Calculated properties

[GW (G0W0@r2SCAN)] rhombohedral ZnMgSe2 (#160): theoretical energy gap = 3.35 eV
[HLE16] rhombohedral Pb4GeTe5 (#166): theoretical energy gap = 1.31 eV
[GW (G0W0@r2SCAN)] CsAlTe2 (I4/mcm): theoretical energy gap = 3.34 eV
[HSE06@PBE] orthorhombic GaInSSe (#31), (001) biaxial strain, ε = +1%: theoretical energy gap = 2.21 eV
[M06-HF] RbInI4O12 (C2), +1% biaxial strain in the (001) plane, other dimensions held: theoretical energy gap = 11.07 eV
[HSE06] orthorhombic PdCuCs2O4 (#38): theoretical energy gap = 1.57 eV
[AM05] cubic GaAuNi2 (#225): theoretical energy gap = 0.00 eV
[HSE06] tetragonal HgCuF4 (#140): theoretical energy gap = 3.78 eV